{"formula": "B82 Ni₂In", "xc": "r²SCAN", "ε_2^inter(0.5 eV)": 100, "ε_2^inter(0.75 eV)": 57, "ε_2^inter(1 eV)": 33, "ε_2^inter(1.25 eV)": 22, "ε_2^inter(1.5 eV)": 15, "ε_2^inter(2 eV)": 10}
{"formula": "Ag6 Se1 Te2", "sg": "C2/m", "xc": "r²SCAN", "ε_2^inter(0.5 eV)": 4.9, "ε_2^inter(0.75 eV)": 4.4, "ε_2^inter(1 eV)": 5.3, "ε_2^inter(1.25 eV)": 9.2, "ε_2^inter(1.5 eV)": 12, "ε_2^inter(2 eV)": 8.8}
{"formula": "La4 S3", "sg": "R-3m", "xc": "r²SCAN+rVV10", "ε_2^inter(3 eV)": 4.8, "ε_2^inter(5 eV)": 4.5}
{"formula": "Cu2 Pt1 Sr1", "sg": "R3m", "xc": "r²SCAN", "ε_2^inter(0.5 eV)": 41, "ε_2^inter(0.75 eV)": 22, "ε_2^inter(1 eV)": 12, "ε_2^inter(1.25 eV)": 11, "ε_2^inter(1.5 eV)": 10, "ε_2^inter(2 eV)": 9.2}
{"formula": "Ga1 Sc4 Zn3", "sg": "R-3m", "xc": "r²SCAN", "ε_2^inter(0.5 eV)": 15, "ε_2^inter(0.75 eV)": 4.8, "ε_2^inter(1 eV)": 7.2, "ε_2^inter(1.25 eV)": 18, "ε_2^inter(1.5 eV)": 25, "ε_2^inter(2 eV)": 20}
{"formula": "Al1 Pt12 Sc3", "sg": "P4/mmm", "xc": "r²SCAN", "ε_2^inter(0.5 eV)": 57, "ε_2^inter(0.75 eV)": 37, "ε_2^inter(1 eV)": 25, "ε_2^inter(1.25 eV)": 26, "ε_2^inter(1.5 eV)": 23, "ε_2^inter(2 eV)": 28}
{"formula": "double hexagonal close-packed cerium", "xc": "r²SCAN", "ε_2^inter(0.5 eV)": 185, "ε_2^inter(0.75 eV)": 124, "ε_2^inter(1 eV)": 80, "ε_2^inter(1.25 eV)": 56, "ε_2^inter(1.5 eV)": 50, "ε_2^inter(2 eV)": 47}
{"formula": "Cu3 Mg1 Y3", "sg": "Cmcm", "xc": "r²SCAN", "ε_2^inter(3 eV)": 5.6, "ε_2^inter(5 eV)": 4.0}
{"formula": "Co2CrAl", "sg": "Fm-3m", "xc": "r²SCAN", "ε_2^inter(3 eV)": 40, "ε_2^inter(5 eV)": 4.9}
{"formula": "skutterudite LaRu₄P₁₂", "xc": "r²SCAN", "ε_2^inter(0.5 eV)": 15, "ε_2^inter(0.75 eV)": 11, "ε_2^inter(1 eV)": 4.7, "ε_2^inter(1.25 eV)": 5.6, "ε_2^inter(1.5 eV)": 4.1, "ε_2^inter(2 eV)": 6.5}
{"formula": "Cu2 Ga5 Y4", "sg": "P2/m", "xc": "r²SCAN", "ε_2^inter(3 eV)": 13, "ε_2^inter(5 eV)": 6.7}
{"formula": "Ir2 Si2 Sr1", "sg": "Fddd", "xc": "r²SCAN", "ε_2^inter(0.5 eV)": 38, "ε_2^inter(0.75 eV)": 28, "ε_2^inter(1 eV)": 23, "ε_2^inter(1.25 eV)": 18, "ε_2^inter(1.5 eV)": 13, "ε_2^inter(2 eV)": 9.4}
{"formula": "TiVMoCo", "sg": "F-43m", "xc": "r²SCAN", "ε_2^inter(0.5 eV)": 60, "ε_2^inter(0.75 eV)": 69, "ε_2^inter(1 eV)": 64, "ε_2^inter(1.25 eV)": 49, "ε_2^inter(1.5 eV)": 44, "ε_2^inter(2 eV)": 49}
{"formula": "Ru4 Ti3 Zn1", "sg": "R-3m", "xc": "r²SCAN", "ε_2^inter(3 eV)": 29, "ε_2^inter(5 eV)": 12}
{"formula": "Ag1 Al1 Ca1 La1", "sg": "F-43m", "xc": "r²SCAN", "ε_2^inter(3 eV)": 5.9, "ε_2^inter(5 eV)": 4.6}
{"formula": "ScNi4Ge2", "sg": "P42/mnm", "xc": "r²SCAN", "ε_2^inter(0.5 eV)": 91, "ε_2^inter(0.75 eV)": 64, "ε_2^inter(1 eV)": 35, "ε_2^inter(1.25 eV)": 34, "ε_2^inter(1.5 eV)": 24, "ε_2^inter(2 eV)": 18}